## cryolite-type CuF6Na3 (P21/c, no. 14)
r2SCAN meta-GGA results
mass per unit volume: 3.43 g/cm^3
energy above the convex hull of competing phases: -60 meV per atom
cohesion energy: 3.77 eV/atom

## LaTiNbO6 (P212121)
r2SCAN meta-GGA results
mass per unit volume: 5.49 g/cm^3
energy above the convex hull of competing phases: 2 meV per atom
cohesion energy: 6.96 eV/atom

## CsLaTe2 (R-3m, no. 166)
DFT (PBE) results
mass per unit volume: 4.96 g/cm^3
energy above the convex hull of competing phases: -86 meV per atom
cohesion energy: 3.95 eV/atom

## NaNiSn (P4/nmm, no. 129)
r2SCAN meta-GGA results
mass per unit volume: 5.04 g/cm^3
energy above the convex hull of competing phases: 79 meV per atom
cohesion energy: 3.14 eV/atom
density of states at the Fermi energy: 0.35 per eV per atom